DFT results

With r2SCAN, we obtain for TaRh6Sn [P4/mmm, No. 123] a ρλ product along the least favorable axis of 15.3 ×10⁻¹⁶ Ω m².
With r2SCAN, we obtain for Pd5Se2 [C2/c, No. 15] a ρλ product along the least favorable axis of 23.6 ×10⁻¹⁶ Ω m².